DFT results

With r2SCAN+rVV10, we obtain for MgCdTeS (P3m1, No. 156) a unit cell volume of 113.7 Å³ and a number of atoms in the cell of 4.